Calculated properties

| crystal | symmetry | system | method | remark | result |
|---|---|---|---|---|---|
| rhombohedral ordered Hf0.5Ti0.5C | R3m | C-site B (B_C) (site 7 of 8), 4.17% B-doped | DFT (r2SCAN) | - | a 3.186 angstrom; cell parameter along the c axis 62.15 angstrom; mean dopant-site bond length (CN = 6) 2.298 angstrom; atomic volume change ΔΩ/Ω_0 0.437 % |
| CuMoF6 | P3 | - | DFT (PBEsol) | doubtful | mass density 4.198 g/cc; mean nearest-neighbor separation 1.922 angstrom; a 5.233 angstrom; cell parameter along the c axis 13.68 angstrom |
| tetragonal LaSc4In5 | P4/mmm | - | DFT (r2SCAN) | - | La 5d electron count per atom (filled states) 2.3; occupied La 5d band center relative to the Fermi level -1.76 eV; La 4f electron count per atom (filled states) 0.2; occupied La 4f band center relative to the Fermi level -0.98 eV; Sc 3d electron count per atom (filled states) 1.9; occupied Sc 3d band center relative to the Fermi level -1.65 eV |
| tetragonal TaPt12Al3 | P4/mmm | neutral Ta-on-Al antisite defect (Ta_Al) (site 1 of 2), 32-atom cell, chemical potentials of the pure elements | DFT (r2SCAN) | - | ΔE_f -0.29 eV |